Simulation summary

Within a learned potential, amorphous Mg25.8Al15.1Si3.6O55.6 is found to have a mass density (ρ) of 2.858 g cm⁻³, an atomic density (N) of 85.087 atoms/nm³ and an average cation CN of 4.531.